Computed values

Compound  Symmetry  Theory  Result
C7H5ClN4O  P2_1/c  r²SCAN+rVV10  mean Bader basin volume (C) 10.6 Å³; mean Bader basin volume (H) 6.5 Å³; mean Bader basin volume (O) 15.8 Å³; mean Bader basin volume (N) 11.3 Å³; mean Bader basin volume (Cl) 27.2 Å³
NiRhTaO6  P4_2nm  r²SCAN+U  mean Bader basin volume (Ni) 8.4 Å³; mean Bader basin volume (Rh) 10.2 Å³; mean Bader basin volume (Ta) 9.0 Å³; mean Bader basin volume (O) 11.6 Å³
BaSbF7  P-1  DFT (r2SCAN)  mean Bader basin volume (Ba) 24.4 Å³; mean Bader basin volume (Sb) 8.1 Å³; mean Bader basin volume (F) 14.4 Å³
C6H9NO6  Cc  r²SCAN+rVV10  mean Bader basin volume (C) 6.2 Å³; mean Bader basin volume (H) 4.1 Å³; mean Bader basin volume (O) 16.4 Å³; mean Bader basin volume (N) 8.1 Å³
nickel hexachlorostannate  P-31c  r²SCAN+U+rVV10  mean Bader basin volume (Ni) 10.1 Å³; mean Bader basin volume (Sn) 12.4 Å³; mean Bader basin volume (Cl) 28.0 Å³
Ni6GaTe2  I4mm  DFT (r2SCAN)  mean Bader basin volume (Ni) 11.6 Å³; mean Bader basin volume (Ga) 11.4 Å³; mean Bader basin volume (Te) 24.1 Å³
La6GeAs3P2  C2/m  r²SCAN+rVV10  mean Bader basin volume (La) 23.1 Å³; mean Bader basin volume (Ge) 35.9 Å³; mean Bader basin volume (As) 35.3 Å³; mean Bader basin volume (P) 33.6 Å³
Y3Fe2Ir4  P-1  DFT (r2SCAN)  mean Bader basin volume (Y) 14.1 Å³; mean Bader basin volume (Fe) 13.3 Å³; mean Bader basin volume (Ir) 22.0 Å³
Yb2W2C3  C2/m  DFT (r2SCAN)  mean Bader basin volume (Yb) 14.7 Å³; mean Bader basin volume (W) 16.5 Å³; mean Bader basin volume (C) 13.4 Å³
Na2TlCrF8  Cmmm  r²SCAN+U  mean Bader basin volume (Na) 7.9 Å³; mean Bader basin volume (Tl) 16.1 Å³; mean Bader basin volume (Cr) 7.6 Å³; mean Bader basin volume (F) 15.7 Å³
europium(II) iodide  Pnma  r²SCAN+rVV10  mean Bader basin volume (Eu) 22.5 Å³; mean Bader basin volume (I) 49.1 Å³
LaYbOs2Si2  P4mm  DFT (r2SCAN)  mean Bader basin volume (La) 24.7 Å³; mean Bader basin volume (Yb) 18.6 Å³; mean Bader basin volume (Os) 21.3 Å³; mean Bader basin volume (Si) 18.5 Å³
Mg8IrCu2  C2/m  DFT (r2SCAN)  mean Bader basin volume (Mg) 7.4 Å³; mean Bader basin volume (Ir) 56.8 Å³; mean Bader basin volume (Cu) 41.7 Å³
HgSbF6  P4_2/mcm  DFT (r2SCAN)  mean Bader basin volume (Hg) 26.8 Å³; mean Bader basin volume (Sb) 8.3 Å³; mean Bader basin volume (F) 15.7 Å³
Dy2PtAl6Si4  R-3m  DFT (r2SCAN)  mean Bader basin volume (Dy) 17.5 Å³; mean Bader basin volume (Pt) 39.1 Å³; mean Bader basin volume (Al) 7.6 Å³; mean Bader basin volume (Si) 33.0 Å³
La6FeSn2S14  P3  DFT (r2SCAN)  mean Bader basin volume (La) 20.9 Å³; mean Bader basin volume (Fe) 11.6 Å³; mean Bader basin volume (Sn) 16.8 Å³; mean Bader basin volume (S) 27.9 Å³
NaLi2LaAs2  P-3m1  DFT (r2SCAN)  mean Bader basin volume (Na) 9.1 Å³; mean Bader basin volume (Li) 3.8 Å³; mean Bader basin volume (La) 23.4 Å³; mean Bader basin volume (As) 41.8 Å³
C30H34P2S2  P1  r²SCAN+rVV10  mean Bader basin volume (C) 10.6 Å³; mean Bader basin volume (H) 6.8 Å³; mean Bader basin volume (P) 7.3 Å³; mean Bader basin volume (S) 36.6 Å³
ordered Ba0.5Sr0.5Al2  F-43m  DFT (r2SCAN)  mean Bader basin volume (Ba) 26.4 Å³; mean Bader basin volume (Sr) 19.8 Å³; mean Bader basin volume (Al) 25.3 Å³
HfCd2In  P4/mmm  DFT (r2SCAN)  mean Bader basin volume (Hf) 17.3 Å³; mean Bader basin volume (Cd) 21.4 Å³; mean Bader basin volume (In) 23.4 Å³
TaRhPdPt  I-4m2  DFT (r2SCAN)  mean Bader basin volume (Ta) 12.3 Å³; mean Bader basin volume (Rh) 15.4 Å³; mean Bader basin volume (Pd) 14.9 Å³; mean Bader basin volume (Pt) 17.8 Å³
YPt4Ga6  P-6m2  DFT (r2SCAN)  mean Bader basin volume (Y) 15.8 Å³; mean Bader basin volume (Pt) 22.6 Å³; mean Bader basin volume (Ga) 13.2 Å³
InB3O6  C2  DFT (r2SCAN)  mean Bader basin volume (In) 12.9 Å³; mean Bader basin volume (B) 1.5 Å³; mean Bader basin volume (O) 16.5 Å³
MoFeP  P2_1/m  DFT (r2SCAN)  mean Bader basin volume (Mo) 13.0 Å³; mean Bader basin volume (Fe) 9.8 Å³; mean Bader basin volume (P) 13.4 Å³
Bi3B6O14  P1  DFT (r2SCAN)  mean Bader basin volume (Bi) 17.8 Å³; mean Bader basin volume (B) 1.2 Å³; mean Bader basin volume (O) 13.1 Å³
Ru2Pt  P-3m1  DFT (r2SCAN)  mean Bader basin volume (Ru) 13.4 Å³; mean Bader basin volume (Pt) 15.7 Å³
Na2SeO3  P21/c  DFT (r2SCAN)  mean Bader basin volume (Na) 8.5 Å³; mean Bader basin volume (Se) 15.2 Å³; mean Bader basin volume (O) 16.7 Å³
CaFeZrNbO7  Cc  r²SCAN+U  mean Bader basin volume (Ca) 11.7 Å³; mean Bader basin volume (Fe) 8.3 Å³; mean Bader basin volume (Zr) 10.2 Å³; mean Bader basin volume (Nb) 8.8 Å³; mean Bader basin volume (O) 13.4 Å³
InAlTeO6  P-31c  DFT (r2SCAN)  mean Bader basin volume (In) 11.7 Å³; mean Bader basin volume (Al) 3.1 Å³; mean Bader basin volume (Te) 8.3 Å³; mean Bader basin volume (O) 12.7 Å³
YHfNi2  P4/mmm  DFT (r2SCAN)  mean Bader basin volume (Y) 16.1 Å³; mean Bader basin volume (Hf) 14.0 Å³; mean Bader basin volume (Ni) 20.0 Å³
Cs2VAs2  Ibam  r²SCAN+rVV10  mean Bader basin volume (Cs) 40.0 Å³; mean Bader basin volume (V) 12.8 Å³; mean Bader basin volume (As) 41.5 Å³
La10Bi3Te3  P-62m  r²SCAN+rVV10  mean Bader basin volume (La) 29.2 Å³; mean Bader basin volume (Bi) 40.3 Å³; mean Bader basin volume (Te) 38.2 Å³